Q: What does r2SCAN+rVV10 give for a film of HfC(100) [Fm-3m] on Mo5Si3(100) [I4/mcm]?
A: The work per unit area to separate the interface into two free surfaces is 3.09 J/m², the shortest interatomic distance across the interface is 2.13 Å and the contact potential difference Φ(HfC) − Φ(Mo5Si3) is -0.22 eV.

Q: What does r²SCAN give for SrMg2In4 (space group I4/mmm, no. 139)?
A: The reflectivity for light of wavelength 450 nm is 73 %, the reflectivity for light of wavelength 550 nm is 71 %, the reflectivity for light of wavelength 633 nm is 70 % and the reflectivity for light of wavelength 650 nm is 70 %.

Q: What does r2SCAN+rVV10 with HSE06 band edges give for interstitial Cd (Cd_i) in wurtzite CdS (at the defect's most favorable μ limit) (remark: further charges may be stable)?
A: The defect formation energy of the +2 charge state for EF at the valence band edge is -1.48 eV, the defect formation energy of the +1 charge state for EF at the valence band edge is 0.33 eV and the defect formation energy of the 0 charge state for EF at the valence band edge is 2.33 eV.

Task: estimate the r2SCAN+rVV10 result for (Ta2O5)0.68(Nb2O5)0.18(Al2O3)0.14 glass (remark: a learned potential made the glass).
Answer: electronic dielectric constant εel 4.27 and static dielectric constant 20.9

Q: What does r²SCAN give for Zn2GaAsO6 (space group C2/c, no. 15)?
A: The theoretical minimum direct band gap is 2.70 eV.

Q: What does r²SCAN give for the (10-10) surface of C14 NbCo2 (space group P63/mmc) (ending in Nb2Co over 2 Co)?
A: The electron work function is 4.12 eV.

Q: What does r2SCAN+rVV10 give for Im-3m Ta(110) on F-43m InSb(110)?
A: The shortest interatomic distance across the interface is 2.79 Å and the interface dipole Δ is 0.97 eV.

Q: What does r²SCAN give for Ca8MgN4 (space group I4/m, no. 87)?
A: The modulus of rigidity is 23.8 GPa, the Young's modulus of elasticity is 61.6 GPa, the Poisson's ratio (μ) is 0.29, the volumetric mass density is 2.30 g/cc, the inverse volume compressibility is 49.0 GPa and the universal anisotropic index is 2.0.